Calculated properties

YCuGa [P63/mmc] | r2SCAN meta-GGA | ħω_p (intraband, unscreened): 5.06 eV | smallest principal Drude plasma energy ħω_p: 4.21 eV | energy of the lowest plasmon mode: 13.55 eV | negative of the ratio of the real to the imaginary part of the permittivity at 633 nm: 0.74 | total solar absorptance of an opaque surface: 40 % | luminous transmittance of a 10 nm thick film: 48 %
Ga<sub>3</sub>La<sub>3</sub>Ni<sub>2</sub> [C2/m, monoclinic] | r2SCAN meta-GGA | ħω_p (intraband, unscreened): 2.30 eV | smallest principal Drude plasma energy ħω_p: 2.16 eV | energy of the lowest plasmon mode: 12.68 eV | negative of the ratio of the real to the imaginary part of the permittivity at 633 nm: 0.12 | total solar absorptance of an opaque surface: 41 % | luminous transmittance of a 10 nm thick film: 23 %
Pd<sub>2</sub>YZn<sub>3</sub> [P6/mmm, hexagonal] | r2SCAN meta-GGA | ħω_p (intraband, unscreened): 6.20 eV | smallest principal Drude plasma energy ħω_p: 5.57 eV | energy of the lowest plasmon mode: 12.02 eV | negative of the ratio of the real to the imaginary part of the permittivity at 633 nm: 1.3 | total solar absorptance of an opaque surface: 30 % | luminous transmittance of a 10 nm thick film: 48 %
LaRuGa6 [P4/mmm] | r2SCAN meta-GGA | ħω_p (intraband, unscreened): 4.91 eV | smallest principal Drude plasma energy ħω_p: 4.39 eV | energy of the lowest plasmon mode: 14.27 eV | negative of the ratio of the real to the imaginary part of the permittivity at 633 nm: 0.04 | total solar absorptance of an opaque surface: 38 % | luminous transmittance of a 10 nm thick film: 25 %
Ni3RhPt4 [I4/mmm] | r2SCAN meta-GGA | ħω_p (intraband, unscreened): 5.63 eV | smallest principal Drude plasma energy ħω_p: 5.07 eV | energy of the lowest plasmon mode: 22.55 eV | negative of the ratio of the real to the imaginary part of the permittivity at 633 nm: 0.74 | total solar absorptance of an opaque surface: 25 % | luminous transmittance of a 10 nm thick film: 17 %
MgN<sub>6</sub>Nb<sub>3</sub>Sc<sub>2</sub> [C2/m, monoclinic] | r2SCAN meta-GGA | ħω_p (intraband, unscreened): 3.36 eV | smallest principal Drude plasma energy ħω_p: 2.03 eV | energy of the lowest plasmon mode: 2.42 eV | spectral width of the transmission window above the plasmon: 0.00 eV | negative of the ratio of the real to the imaginary part of the permittivity at 633 nm: 0.59 | total solar absorptance of an opaque surface: 47 %
half-Heusler MnCoSb [F-43m] | r2SCAN meta-GGA | ħω_p (intraband, unscreened): 3.69 eV | energy of the lowest plasmon mode: 16.34 eV | total solar absorptance of an opaque surface: 52 % | luminous transmittance of a 10 nm thick film: 22 % | mean ε2 over 800–2500 nm (interband only, no Drude term): 15
Ba<sub>5</sub>BrSe<sub>4</sub> [Immm, orthorhombic] | r²SCAN+rVV10 | ħω_p (intraband, unscreened): 2.58 eV | smallest principal Drude plasma energy ħω_p: 2.49 eV | energy of the lowest plasmon mode: 1.24 eV | spectral width of the transmission window above the plasmon: 2.01 eV | total solar absorptance of an opaque surface: 75 % | luminous transmittance of a 10 nm thick film: 96 %
Ga<sub>2</sub>Pt<sub>2</sub>SrZn [P-3m1, trigonal] | r2SCAN meta-GGA | ħω_p (intraband, unscreened): 6.33 eV | smallest principal Drude plasma energy ħω_p: 2.65 eV | energy of the lowest plasmon mode: 13.63 eV | negative of the ratio of the real to the imaginary part of the permittivity at 633 nm: 0.34 | total solar absorptance of an opaque surface: 34 % | luminous transmittance of a 10 nm thick film: 41 %
PtRh<sub>2</sub>Ru<sub>3</sub> [C2/m, monoclinic] | r2SCAN meta-GGA | ħω_p (intraband, unscreened): 7.11 eV | smallest principal Drude plasma energy ħω_p: 6.47 eV | energy of the lowest plasmon mode: 9.43 eV | negative of the ratio of the real to the imaginary part of the permittivity at 633 nm: 0.91 | total solar absorptance of an opaque surface: 18 % | luminous transmittance of a 10 nm thick film: 9 %
CeNi<sub>3</sub> [P6<sub>3</sub>/mmc, hexagonal] | r2SCAN meta-GGA | ħω_p (intraband, unscreened): 1.85 eV | smallest principal Drude plasma energy ħω_p: 1.63 eV | energy of the lowest plasmon mode: 10.11 eV | negative of the ratio of the real to the imaginary part of the permittivity at 633 nm: 0.14 | total solar absorptance of an opaque surface: 36 % | luminous transmittance of a 10 nm thick film: 16 %
Pd2CuAu [P4/mmm] | r2SCAN meta-GGA | ħω_p (intraband, unscreened): 6.36 eV | negative of the ratio of the real to the imaginary part of the permittivity at 633 nm: 0.55 | total solar absorptance of an opaque surface: 32 % | luminous transmittance of a 10 nm thick film: 28 % | hyperbolic bandwidth: 0.00 eV | mean ε2 over 800–2500 nm (interband only, no Drude term): 29